InAl₂GaP₃Sb in Pm by PBEsol => cell volume 188.6 Å³, number of formula units Z 1